DFT results

PBEsol, harmonic run on KAuTe2 (P4/mbm), element: K finished: single-axis r.m.s. vibration amplitude of potassium at 298 K calculated with the PBEsol functional = 0.184 Å